According to r²SCAN+rVV10, K16Mg15AlTe16SCl15 (space group P1) has a cell volume V of 1907 Å³ and a number of formula units Z of 1.

According to r2SCAN, Rb2AgRhCl6 (space group Fm-3m) has a cell volume V (Z = 4) of 1015 Å³.

According to PBEsol, tetragonal magnesium dihydride has a cell volume V (6 atoms) of 60.02 Å³.

At the r2SCAN level, Sn2HgSeTe2 (space group C2) shows a cell volume V (Z = 2) of 355.0 Å³.

According to WC, Ta3Ru2CN4 (space group P3m1) has a cell volume V of 105.9 Å³ and a number of formula units Z of 1.

According to PBEsol, Zn5S4Te (space group I-4m2) has a cell volume V of 415.8 Å³ and a number of formula units Z of 2.

At the r2SCAN level, HfZn2Ga5 (space group C2/m) shows a cell volume V of 267.5 Å³ and a number of formula units Z of 2.

According to PW91, cobalt monoaluminide (CoAl) (space group R-3m) has a cell volume V (hexagonal axes) of 69.77 Å³ and a number of formula units Z of 3.

According to r2SCAN, Al5As2P3 (space group R3m) has a cell volume V (hexagonal axes, 30 atoms) of 643.7 Å³.

At the SevenNet-0+D3(BJ) (machine-learned potential) level, LiAgF2 (space group I-42d) (remark: doubtful: it relaxed to a cell whose proportions differ from the given one's by over 8%) shows a cell volume V of 209.8 Å³ and a number of formula units Z of 4.

At the SOGGA level, TeO2 (space group Fdd2) (remark: doubtful: it relaxed to a cell whose proportions differ from the given one's by over 8%) shows a cell volume V (Z = 8) of 364.0 Å³.

According to PBE+U, crednerite (CuMnO2) has a cell volume V of 97.52 Å³ and a number of atoms in the cell of 8.

According to MACE-MPA-0 (machine-learned potential), face-centered cubic erbium metal has a cell volume V (4 atoms) of 122.7 Å³.

At the PET-OMAD-S (machine-learned potential) level, wurtzite BP (space group P63mc) shows a cell volume V of 46.23 Å³, a number of formula units Z of 2 and a volume per atom of 11.56 Å³.

At the PBEsol level, Zn2CdO3 (space group Cmc21) shows a cell volume V (24 atoms) of 312.7 Å³ and a volume per atom of 13.03 Å³.

According to rev-vdW-DF2, D022 Pd3In has a cell volume V (8 atoms) of 130.5 Å³ and a volume per atom of 16.31 Å³.

At the MACE-MPA-0 (machine-learned potential) level, CoMn3B2 (space group Fmm2) shows a cell volume V (24 atoms) of 207.5 Å³.

At the OFR2 level, cubic CaGeO3 perovskite (space group Pm-3m) shows a cell volume V (Z = 1) of 52.27 Å³.

According to PBE, YMgSi (space group Pnma) has a cell volume V (12 atoms) of 258.7 Å³ and a volume per atom of 21.56 Å³.

According to PET-OMat-S (machine-learned potential), Sr2CrVO6 (space group P4/mmm) (remark: not the ground state) has a cell volume V of 118.9 Å³ and a number of formula units Z of 1.

At the r²SCAN+rVV10 level, La6P2NTe3 (space group C2/m) shows a cell volume V of 687.6 Å³, a number of formula units Z of 2 and a volume per atom of 28.65 Å³.

At the MACE-MPA-0 (machine-learned potential) level, Pb3HfSn2O9 (space group Cmmm) shows a cell volume V of 423.8 Å³ and a number of formula units Z of 2.

At the PBE level, PrRe4B4 (space group P42/n) shows a cell volume V of 238.5 Å³ and a number of formula units Z of 2.

At the r2SCAN level, PtBi2 (space group Pnnm) shows a cell volume V (6 atoms) of 161.2 Å³.